Simulation summary

Formula; Symmetry; Case; Method; Remark; Hole conductivity effective mass (directional harmonic mean) [m0]
Cd₂LuSbO₆; C2/m; on the lattice of Ca2LuSbO6; DFT (PBEsol); doubtful; 2.055